* BiGa2Rh4Nb4Sb in I-4, no. 82, at the lattice parameters of Nb4Co4Ga2BiSb: DFT-r2SCAN lowest optical phonon frequency at Γ (imaginary shown as negative) 112.6 cm⁻¹
* GeSiC in P3m1, at 6 GPa: DFT-PBEsol average volume per atom 13.2 Å3/atom